Simulation summary

| formula | symmetry | system | functional | result |
|---|---|---|---|---|
| Na6Be8O11 | P-1 | holes | r²SCAN + SOC | highest power factor over relaxation time (300 K) 11 ×10¹⁰ W/(m K² s); highest power factor over relaxation time (600 K) 12 ×10¹⁰ W/(m K² s); highest power factor over relaxation time (900 K) 11 ×10¹⁰ W/(m K² s) |
| triclinic CrTlBF₆ | P1 | - | HSE06 hybrid DFT | theoretical band gap 4.27 eV |
| cubic CdTe(110)/tetragonal Cu₂S(101) junction, lattice match 2 | - | - | r²SCAN+rVV10 | work of separation 0.413 J/m²; shortest distance across 2.51 Å; interface dipole -0.710 eV |
| tetragonal CdCa₂N₂ | I4/mmm | - | r²SCANh | formation energy -0.65 eV per atom |